Calculated properties

- sodium orthoplumbate (P-1): r²SCAN unit-cell volume (18 atoms) 278.1 Å³, volume per atom 15.45 Å³
- TiWCN (R3m): SevenNet-0 (machine-learned potential) (remark: doubtful: it relaxed to a cell whose proportions differ from the given one's by over 8%) unit cell volume (hexagonal axes) 121.8 Å³, number of atoms in the cell 12
- MgNd (P4/mmm): PET-OMat-S (machine-learned potential) volume of the unit cell 58.89 Å³, number of atoms in the cell 2
- LaAl2Pb2 (P-3m1): GGA-PBE volume of the unit cell (Z = 1) 145.1 Å³
- B6NP5 (Pmm2): GGA-PBEsol unit-cell volume 126.6 Å³, number of formula units Z 1
- titanium(III) oxide chloride (Pmmn): rev-vdW-DF2 unit cell volume (6 atoms) 96.84 Å³
- Ag₄SiGeO₆ (Cm): GGA-PBEsol unit cell volume 323.4 Å³, number of formula units Z 2, volume per atom 13.47 Å³
- SnHf₂SiO₈ (P2/m): GGA-PBEsol volume of the unit cell 135.1 Å³, number of formula units Z 1